Compound, Symmetry, Functional, Remark, Result
Na2Mn2GaO4F, R-3m, r²SCAN+U, -, total magnetic moment per formula unit 0.00 μB
Rb3Sr2NpTe6, C2/m, r²SCAN+rVV10, -, net magnetic moment 0.00 μB/formula unit
FeW, Pm-3m, PBEsol, -, net moment 1.74 μB/formula unit
YIn3Cl6, P21/c, r²SCAN+rVV10, -, net magnetic moment 0.00 μB/formula unit
ZrNi7, P-6m2, LDA, another spin order may be lower, net moment 1.11 μB/formula unit
In5Se5Br, Pmn21, r²SCAN+rVV10, -, magnetic moment per formula unit 0.00 μB
Cu2InF6, P-1, r²SCAN+U, -, total spin moment 1.00 μB per formula unit
Cs3PdSn3Bi, P21/m, PBE, -, magnetic moment 0.00 μB per formula unit
Y2Sb, P4/nmm, r²SCAN+rVV10, -, total magnetic moment 0.26 μB per formula unit
Si33C31, P3m1, r2SCAN, -, net magnetic moment 0.00 μB per formula unit
Heusler Co2MnSn, -, AM05, -, magnetic moment 5.02 μB/formula unit
Ge3Se4, P-3, r²SCAN+rVV10, -, net magnetic moment 0.00 μB per formula unit
ScFe5Al7, Imm2, r2SCAN, -, magnetic moment per formula unit 10.20 μB
CsAcTe2, Fd-3m, r²SCAN+rVV10, -, magnetic moment 0.00 μB/formula unit
MnFe2PtNi4, P4/mmm, PBEsol+SOC, another spin order may be lower, magnetic moment 10.80 μB/formula unit
MgCrSi4O10, P4/ncc, r2SCAN, other calculations of this phase find no net moment, magnetic moment per formula unit 4.0 μB
AcSCl, P4/nmm, r2SCAN, -, net moment 0.00 μB/formula unit
LaNiSb2, P4/nmm, r2SCAN, -, net moment 0.00 μB/formula unit
half-Heusler TiFeSb, -, BLYP, -, total magnetic moment per formula unit 0.95 μB
ScCr2As3, R3m, r²SCAN+rVV10, -, total magnetic moment per formula unit 0.00 μB
Y3Co2Ni, P4/mmm, optB86b-vdW, -, net magnetic moment 1.04 μB/formula unit
ZnNiO2, C2/m, PBE, not the ground state, total spin moment 0.00 μB/formula unit
Eu2I3Br, P21/m, r²SCAN+rVV10, -, magnetic moment 14.00 μB per formula unit
Cr2AsTe6, P-31m, LDA, other calculations of this phase find no net moment, total spin moment 4.22 μB per formula unit